Computed values

According to r²SCAN with the coupling to phonons, Ta2Al4C5 in R-3m has a Sommerfeld coefficient γ in r2SCAN of 6.73 mJ/(mol K²).